Computed values

r2SCAN run on Y2WO6 in P212121 (remark: without LO-TO splitting) finished: top zone-centre optical mode = 837 cm-1
r2SCAN run on tetragonal Hg4ZnS5 in I-4m2, #119, in the unit cell of Cd4ZnS5 (remark: without LO-TO splitting) finished: top zone-centre optical mode = 290 cm-1
r2SCAN run on cubic Ta4CN3 in Pm-3m, #221 (remark: has imaginary modes; without LO-TO splitting) finished: top zone-centre optical mode = 585 cm-1
HISS run on Si2CN4 in Aea2, +2.4% uniaxial strain along [100] (remark: without LO-TO splitting) finished: top zone-centre optical mode = 2393 cm-1
PET-OMat-S (machine-learned potential) run on tetragonal ScPt6In in P4/mmm, #123 (remark: without LO-TO splitting) finished: top zone-centre optical mode = 238 cm-1
MACE-MPA-0 (machine-learned potential) run on orthorhombic Co3NiSiGe in Pmn21, #31 (remark: without LO-TO splitting) finished: top zone-centre optical mode = 354 cm-1
EAM (force field) run on orthorhombic FePtPdNi in Pmm2, #25 (remark: without LO-TO splitting) finished: top zone-centre optical mode = 255 cm-1
r2SCANh run on orthorhombic Ga2AlN3 in Cmc21, #36 (remark: without LO-TO splitting) finished: top zone-centre optical mode = 728 cm-1